{"compound": "non-crystalline Ta0.59Al0.28Bi0.13O2.09", "method": "r2SCAN meta-GGA", "remark": "a learned potential made the glass", "dielectric constant κ (static)": 15.464}
{"compound": "La2ZnGa", "space_group": "Pmm2", "method": "PET-MAD-S 1.6 (machine-learned potential)", "E_form [eV/atom]": -0.49}
{"compound": "tetragonal HfZnAl2 intermetallic", "space_group": "#123", "method": "Eliashberg theory (on r2SCAN's linear response, with PBEsol's spin-orbit correction)", "r2SCAN electronic specific heat coefficient γ, including any spin-orbit correction [mJ/(mol K²)]": 2.61, "r2SCAN superconducting critical temperature from the anisotropic Eliashberg equations with any spin–orbit coupling (SOC) correction applied [K]": 0.0, "electron-phonon coupling constant λ": 0.19, "r2SCAN-based isotropic Migdal–Eliashberg critical temperature corrected for spin-orbit interaction where applicable [K]": 0.0, "λ⟨ω²⟩ (r2SCAN, with any SOC correction) [meV²]": 130, "logarithmically averaged phonon energy ħω_log [meV]": 21.6}
{"compound": "Li2O (111) grown on Si2N2O (100)", "method": "r2SCAN+rVV10", "minimum distance across the interface d_min [Å]": 1.99}